Computed values

* Na₂LiCrH₆ (space group #225): r2SCAN avg. spin mag. moment per Cr (own + induced) 3 μ_B